Simulation summary

NbPdGa (space group I4mm)
functional: r2SCAN
energy above the convex hull: 52 meV/atom
E$_{coh}$: 4.93 eV/atom
DOS at the Fermi level: 0.40 per eV per atom
bare electronic specific heat coefficient γ: 2.82 mJ/(mol K²)
calculated density: 9.61 g/cc

TaAg$_6$F$_{12}$ (space group R$\bar{3}$)
functional: r2SCAN
vibrational entropy S$_{vib}$ at T = 50 K: 139 J/(mol K)
vibrational entropy S$_{vib}$ at T = 100 K: 304 J/(mol K)
vibrational entropy S$_{vib}$ at T = 200 K: 543 J/(mol K)
vibrational entropy S$_{vib}$ at T = 298 K: 709 J/(mol K)
vibrational entropy S$_{vib}$ at T = 600 K: 1022 J/(mol K)
vibrational entropy S$_{vib}$ at T = 1000 K: 1260 J/(mol K)

Au$_2$AgBa$_6$ (space group Pnnm)
functional: r2SCAN
energy above the convex hull: 19 meV/atom
E$_{coh}$: 2.86 eV/atom
DOS at the Fermi level: 0.67 per eV per atom
bare electronic specific heat coefficient γ: 14.31 mJ/(mol K²)
calculated density: 4.89 g/cc
DFT+SOC formation energy: -0.419 eV/atom

CuLaSb$_2$O$_7$Cl (space group P4/mmm), at p = 3 GPa
functional: PBEsol+DMFT
γ: 14.32 mJ/(mol K²)

orthorhombic ZnSiN2 (space group Pna21)
functional: a learned potential, quasi-harmonic to first order, at constant pressure, on a structure that the potential relaxed and DFT didn't
constant-pressure heat capacity at room temperature from a machine-learning potential: 62.8 J/(mol K)

In$_3$Au$_4$Ba$_2$Sb (space group P$\bar{4}$m2)
functional: r2SCAN
energy above the convex hull: 89 meV/atom
E$_{coh}$: 3.39 eV/atom
DOS at the Fermi level: 0.63 per eV per atom
bare electronic specific heat coefficient γ: 14.9 mJ/(mol K²)
calculated density: 9.53 g/cc
DFT+SOC formation energy: -0.650 eV/atom

Ni8N (space group Fm-3m)
functional: PBEsol+DMFT
γ: 86.211 mJ/(mol K²)

NbCs$_6$P$_4$ (space group P6$_3$mc)
functional: r2SCAN+rVV10
energy above the convex hull: 0.0 meV/atom
E$_{coh}$: 2.92 eV/atom
DOS at the Fermi level: 0.66 per eV per atom
bare electronic specific heat coefficient γ: 17.2 mJ/(mol K²)
calculated density: 3.84 g/cc